{"compound": "Ag2IrBr6", "space_group": "R-3", "method": "BEEF-vdW", "cell volume V (hexagonal axes) [Å³]": 806.5, "number of formula units Z": 3, "volume per atom [Å³]": 29.87}